With r2SCAN, we obtain for ScB<sub>3</sub>O<sub>6</sub> (No. 176) a ΔE<sub>f</sub> of -2.85 eV atom⁻¹.
Calculations on LaIrAl2 (Cmcm) with r2SCAN yield a ΔE<sub>f</sub> of -0.87 eV atom⁻¹.
Experiment gives UO6Se (phase not stated) a formation enthalpy of -1539.3 kJ/mol, or -1.9942 eV/atom (298.15 K). Calculations on UO<sub>6</sub>Se (No. 14) with HSE06+D3 yield a ΔE<sub>f</sub> of -1.91 eV atom⁻¹.
Calculations on Cu<sub>8</sub>P (No. 139) with r2SCAN yield a ΔE<sub>f</sub> of 0.01 eV atom⁻¹.
With r2SCAN+rVV10, we obtain for Be<sub>2</sub>Li<sub>3</sub>I<sub>7</sub> (No. 12) a ΔE<sub>f</sub> of -0.95 eV atom⁻¹.
Calculations on ScIn<sub>2</sub>N<sub>3</sub> (No. 164) with PBE yield a ΔE<sub>f</sub> of -0.42 eV atom⁻¹.
With r2SCAN, we obtain for Th2Be2AlSi (Imm2) a ΔE<sub>f</sub> of -0.45 eV atom⁻¹.
With r2SCAN, we obtain for Rh<sub>2</sub>ScB<sub>2</sub>C (No. 139) a ΔE<sub>f</sub> of -0.53 eV atom⁻¹.
Calculations on Al<sub>2</sub>N<sub>3</sub>H<sub>3</sub> (No. 44) with HSE06 yield a ΔE<sub>f</sub> of -0.83 eV atom⁻¹.
Calculations on Na<sub>2</sub>NO<sub>4</sub>H (No. 1) with r2SCAN+rVV10 yield a ΔE<sub>f</sub> of -1.18 eV atom⁻¹.
Calculations on Pt<sub>2</sub>FeMn (No. 123) with r2SCAN yield a ΔE<sub>f</sub> of -0.54 eV atom⁻¹.
Calculations on Sr2PtCu3 (P6/mmm) with r2SCAN yield a ΔE<sub>f</sub> of -0.30 eV atom⁻¹.